At the r2SCAN level, HfNb2B6 in P6/mmm shows a formation energy of -0.86 eV per atom.